With r²SCAN, we obtain for InVO4 (Cmcm) a specific heat c at T = 300 K of 0.481 J/g·K.